Formula  Symmetry  Case  Functional  Calculated direct band gap [eV]
ordered Ge<sub>0.25</sub>Si<sub>0.75</sub>  P3m1, no. 156  -1% [0001] uniaxial strain  SCAN  0.935